First-principles data

r2SCAN+rVV10 predicts that AlIn2Se4 (I-42m) has a V/N of 28 Å³ per atom.
r2SCAN gives a random alloy of Ga1.25Sb0.75O3 (C2/m) (remark: The cell didn't keep the structure that is given, since its atoms moved up to 1.7 Å from their sites, so its values are those of a distorted form) a V/N of 13 Å³ per atom.